Computed values

| Formula | Symmetry | Case | Theory | Remark | Result |
|---|---|---|---|---|---|
| Mn6RhPt | P4/mmm | - | r²SCAN + SOC | - | mL(Rh) with spins along the a direction 0.016 μ_B; mL(Pt) with spins along the a direction 0.027 μ_B; mL(Pt) with spins along the c direction 0.019 μ_B |
| Na2CuP | Cmcm | electrons | r²SCAN + SOC | The undoped crystal's own electrons and holes change the coefficient by 10 μV/K or more up to 10¹⁸ per cm³ at 900 K, and the second set's often at heavier doping and lower temperature too. Those values hang on the gap, and on giving electrons and holes the same relaxation time. r2SCAN usually makes a gap too narrow. HSE06 gives these bands a gap of 1.31 eV | (PF/τ)_max (300 K, abs(S) ≥ 100 μV/K) 5.0 ×10¹⁰ W/(m K² s); (PF/τ)_max (600 K, abs(S) ≥ 100 μV/K) 29 ×10¹⁰ W/(m K² s) |
| tetragonal PdSe(001)/tetragonal Cu2WS4(001) stack | - | - | r²SCAN+rVV10 with HSE06 band edges | - | band offset VBM(PdSe) − VBM(Cu2WS4) 1.02 eV; band offset CBM(PdSe) − CBM(Cu2WS4) -0.37 eV |
| V3Cr5 | Cmmm | - | DFT (r2SCAN) | - | average volume per atom 12.8 A^3/atom |
| MgLaCuZn | F-43m | - | DFT (PBEsol) | - | average volume per atom 20.4 A^3/atom |
| Cs2VF6 | Immm | - | r²SCAN+U | - | cesium phonon band centre 58 cm-1; vanadium phonon band centre 362 cm-1; fluorine phonon band centre 267 cm-1 |
| Rb2NpF8 | I4/mmm | - | r²SCAN+U | - | formation energy from the elements -3.13 eV/atom |
| Ti6Mn5Ir | Immm | - | DFT (r2SCAN) | - | mean Bader atomic volume of titanium 9.9 Å³; mean Bader atomic volume of manganese 16.3 Å³; mean Bader atomic volume of iridium 23.5 Å³ |
| MnP2O7 | P2_1/c | - | hybrid DFT (HSE06) | - | size of the largest magnetic moment inside any manganese atomic sphere 2.57 μ_B |
| Na2CuPd2O6 | C2/m | - | hybrid DFT (HSE06) | - | calculated minimum direct energy gap 2.65 eV |
| post-titanite CaGe2O5 | - | conduction electrons | HSE06 + SOC | - | Seebeck coefficient at 300 K and a carrier concentration of 1e+18 cm⁻³ -350 uV/K; Seebeck coefficient at 300 K and a carrier concentration of 1e+19 cm⁻³ -166 uV/K; Seebeck coefficient at 300 K and a carrier concentration of 1e+20 cm⁻³ -47 uV/K |
| KAsO2 | Pbcm | hole-type charge carriers | r²SCAN + SOC | The holes are so heavy that they may hop rather than move in bands, which the calculation assumes | maximum S²σ/τ at 300 K 15 ×10¹⁰ W/(m K² s); maximum S²σ/τ at 600 K 18 ×10¹⁰ W/(m K² s); maximum S²σ/τ at 900 K 17 ×10¹⁰ W/(m K² s) |
| AgAu3In | C2/c | - | DFT (PBEsol) | - | average volume per atom 17.7 A^3/atom |
| Ag3In2GaTe6 | C2 | - | r²SCAN-L | - | average volume per atom 33.3 A^3/atom |
| Ba2Mn2Al5In | I4/mmm | - | hybrid DFT (HSE06) | - | shear modulus (VRH average) 51.63 GPa; VRH Young's modulus 125.5 GPa; highest Γ-point phonon frequency of the simulation cell 400.5 cm-1; ΔE_mix vs. Pm-3m BaMnAl3 and Pm-3m BaMnIn3 69.91 meV atom⁻¹; Poisson's ratio (Voigt–Reuss–Hill average) 0.215; longitudinal acoustic velocity (polycrystalline average) 5.431 km/s |
| AlB2-type CrB2 | P6/mmm | evaluated at temperature T = 300 K | DFT (r2SCAN) | - | frequency below which phonons contribute 50% of κL 135 cm-1; frequency below which phonons contribute 90% of κL 281 cm-1 |
| Nd3Co3Ga | Cmcm | - | DFT (r2SCAN) | - | modulus of rigidity (G) 18.4 GPa; Young's modulus of elasticity 50.8 GPa; lateral contraction ratio ν 0.38; theoretical density 7.72 g/cm^3; K 69.0 GPa; universal anisotropic index 0.61 |
| La5In2Ga | Pbam | - | DFT (r2SCAN) | - | nearest-neighbour La–Ga distance 3.11 angstrom; nearest-neighbour La–In distance 3.32 angstrom |
| C10H6F2N4 | P-1 | - | r²SCAN+rVV10 | - | energy above the convex hull 348 meV atom⁻¹; cohesive energy 5.21 eV/atom; theoretical density 1.68 g/cm^3 |
| Mg6Ga5N | R-3c | - | DFT (r2SCAN) | - | Re εr at 633 nm wavelength 6.9; ε″(633 nm) 29 |
| ReRuIr2 | Cmcm | - | derived from the RPA on the volume (on r²SCAN's orbitals) | - | density calculated in the random-phase approximation 19.78 g/cm^3 |
| MgAl2Si6O16 | P1 | hole-type charge carriers | r²SCAN + SOC | The holes are so heavy that they may hop rather than move in bands, which the calculation assumes | Seebeck coefficient at 600 K and a carrier concentration of 1e+18 cm⁻³ 778 uV/K; Seebeck coefficient at 600 K and a carrier concentration of 1e+19 cm⁻³ 579 uV/K; Seebeck coefficient at 600 K and a carrier concentration of 1e+20 cm⁻³ 381 uV/K; Seebeck coefficient at 600 K and a carrier concentration of 1e+21 cm⁻³ 184 uV/K |
| Nb2RhB2(310) | P4/mnc | - | DFT (r2SCAN) | - | work function φ 4.34 eV |
| CrPd5S | P4/mmm | - | DFT (r2SCAN) | metallic, and in good metals electrons carry most of the heat | B/G 3.34; longitudinal speed of sound 4.78 km/s; shear sound velocity 2.21 km/s; Debye velocity 2.49 km/s; Debye characteristic temperature 299 K; minimum lattice thermal conductivity 0.83 W/mK |
| FePt2 | Cmcm | - | DFT (r2SCAN) | - | unscreened plasma energy of the conduction electrons 4.86 eV; lowest bare plasma energy over all polarisations 4.59 eV; localised surface plasmon Q factor (−ε1/ε2) for 633 nm light 0.15; solar absorptance of an opaque sample 34 %; luminous transmittance of a 10 nm thick film 14 %; width of the hyperbolic frequency range 0.00 eV |
| RbYNiCl6 | P312 | - | r²SCAN+U+rVV10 | - | net magnetization 0.22 μB per atom |
| InSb2Se | C2/m | - | r²SCAN + SOC | The undoped crystal's own electrons and holes change the coefficient by 10 μV/K or more up to 10¹⁹ per cm³ at 300 K, up to 10²⁰ at 600 K and up to 10²⁰ at 900 K, and the second set's often at heavier doping and lower temperature too. Those values hang on the overlap, and on giving electrons and holes the same relaxation time. r2SCAN can close a real gap. HSE06 gives these bands a gap of 0.17 eV | intrinsic conductivity per unit relaxation time (σ/τ) along the best-conducting principal axis at T = 300 K 3.3 ×10¹⁸ per Ω m s; intrinsic conductivity per unit relaxation time (σ/τ) along the best-conducting principal axis at T = 600 K 8.5 ×10¹⁸ per Ω m s; intrinsic conductivity per unit relaxation time (σ/τ) along the best-conducting principal axis at T = 900 K 16 ×10¹⁸ per Ω m s; intrinsic conductivity per relaxation time σ/τ at 300 K along the second most conductive axis 0.64 ×10¹⁸ per Ω m s; intrinsic conductivity per relaxation time σ/τ at 600 K along the second most conductive axis 1.7 ×10¹⁸ per Ω m s; intrinsic conductivity per relaxation time σ/τ at 900 K along the second most conductive axis 3.5 ×10¹⁸ per Ω m s |
| MgHf2N3(130) | Immm | - | DFT (r2SCAN) | - | surface formation energy 1.53 J m⁻² |
| Mn3Co4Ge | P4/mmm | - | SOGGA | - | net magnetization 1.63 μB per atom |
| CaEuAsCl | R3m | - | r²SCAN+rVV10 | - | saturation magnetisation μ_0M_s 0.75 T; electron spin polarisation at εF 99 % |
| rhombohedral Co3B7O13Cl boracite | - | - | r²SCAN+U and HSE06 | signs depend on the cell's orientation | d15 coefficient -2.0 pC/N; d22 coefficient 1.3 pC/N; d31 coefficient -0.3 pC/N; d33 coefficient 1.5 pC/N |
| Ba3Sr2Si2N6 | C2/c | evaluated at temperature T = 600 K | DFT (r2SCAN) | - | lattice thermal conductivity along the a axis 1.4 W/mK; lattice thermal conductivity along the b axis 1.1 W/mK; lattice thermal conductivity along the c axis 1.2 W/mK |